{"formula": "lead perrhenate", "sg": "P31m", "xc": "r2SCAN", "remark": "signs depend on the cell's orientation", "d11 coefficient [pC/N]": 14.0, "d15 coefficient [pC/N]": -29.0, "d31 coefficient [pC/N]": 1.1, "d33 coefficient [pC/N]": -41.0}
{"formula": "Hf4Ni", "sg": "I4/mmm", "xc": "PBEsol+DMFT", "largest long-lived d-shell local moment in the paramagnetic state [μB]": 0.106, "maximum equal-time d-shell moment [μB]": 1.041, "ratio of the quasiparticle effective mass to the band mass": 1.064}